Computed values

At the r2SCAN meta-GGA level, NiP (Cmc21) shows a mean Bader charge on nickel atoms of 0.24 e and a mean Bader charge on phosphorus atoms of -0.24 e.
According to r2SCAN meta-GGA, Ca2NiPtSn4 (Amm2) has a mean Bader charge on calcium atoms of 1.37 e, a mean Bader charge on nickel atoms of -0.65 e, a mean Bader charge on platinum atoms of -1.50 e and a mean Bader charge on tin atoms of -0.15 e.
At the r2SCAN meta-GGA level, MgRuCuGa (F-43m) shows a mean Bader charge on magnesium atoms of 1.59 e, a mean Bader charge on ruthenium atoms of -1.28 e, a mean Bader charge on copper atoms of -0.43 e and a mean Bader charge on gallium atoms of 0.12 e.
At the r2SCAN meta-GGA level, CrNb4S8 (P6_3/mmc) shows a mean Bader charge on chromium atoms of 1.35 e, a mean Bader charge on niobium atoms of 1.57 e and a mean Bader charge on sulfur atoms of -0.95 e.
According to r2SCAN meta-GGA, Y3Au2In (P4/mmm) has a mean Bader charge on yttrium atoms of 1.65 e, a mean Bader charge on gold atoms of -1.80 e and a mean Bader charge on indium atoms of -1.35 e.
According to r2SCAN meta-GGA, SrRuZnGa2 (P4/mmm) has a mean Bader charge on strontium atoms of 1.41 e, a mean Bader charge on ruthenium atoms of -1.13 e, a mean Bader charge on zinc atoms of -0.09 e and a mean Bader charge on gallium atoms of -0.09 e.
According to r2SCAN meta-GGA, Ni8ZnSn2 (Immm) has a mean Bader charge on nickel atoms of -0.16 e, a mean Bader charge on zinc atoms of 0.27 e and a mean Bader charge on tin atoms of 0.51 e.
At the r2SCAN meta-GGA level, LuBiRu2O7 (Imma) shows a mean Bader charge on lutetium atoms of 2.25 e, a mean Bader charge on bismuth atoms of 2.02 e, a mean Bader charge on ruthenium atoms of 1.88 e and a mean Bader charge on oxygen atoms of -1.15 e.